Computed values

* stannite Cu2HgGeS4 (I-42m), S 2p core level, reference: 2H-TaS2, in space group 194: r2SCAN meta-GGA core-level-to-VBM binding energy difference 162.16 eV, core-level ΔE$_b$ 1.35 eV, core-level shift excluding final-state screening 1.09 eV, final-state screening contribution to the chemical shift 0.25 eV
* brookite (TiO$_2$), Ti 2p level, reference: titanium, in space group 194: r2SCAN meta-GGA core-level-to-VBM binding energy difference 455.34 eV, core-level ΔE$_b$ 1.54 eV, core-level shift excluding final-state screening -0.13 eV, final-state screening contribution to the chemical shift 1.67 eV
* α-WO$_3$ (P4/nmm), W 4f7/2 level: HSE06 hybrid DFT core-level-to-VBM binding energy difference 32.95 eV
* tetragonal BaTiO$_3$ (P4mm), Ti 2p3/2 level: HSE06 hybrid DFT core-level-to-VBM binding energy difference 455.55 eV
* 6H-SiC (P6$_3$mc), C 1s level: HSE06 hybrid DFT core-level-to-VBM binding energy difference 280.83 eV
* Ba$_7$SrTi$_8$O$_{24}$ (I4mm), Sr 3d level, reference: strontium, in space group 225: r2SCAN meta-GGA core-level-to-VBM binding energy difference 131.62 eV, core-level ΔE$_b$ -2.58 eV, core-level shift excluding final-state screening -4.15 eV, final-state screening contribution to the chemical shift 1.57 eV
* chalcopyrite CdGeAs$_2$ (I$\bar{4}$2d), Cd 3d level, reference: cadmium, in space group 194: r2SCAN meta-GGA core-level-to-VBM binding energy difference 404.71 eV, core-level ΔE$_b$ -0.49 eV, core-level shift excluding final-state screening -0.99 eV, final-state screening contribution to the chemical shift 0.50 eV
* LiNbO3-type LiTaO$_3$, Ta 4f level, reference: tantalum, in space group 229: r2SCAN meta-GGA core-level-to-VBM binding energy difference 23.22 eV, core-level ΔE$_b$ 1.62 eV, core-level shift excluding final-state screening -0.27 eV, final-state screening contribution to the chemical shift 1.88 eV
* Ba$_2$ZrTiO$_6$ (Fm$\bar{3}$m), Ti 2p3/2 level: HSE06 hybrid DFT core-level-to-VBM binding energy difference 455.55 eV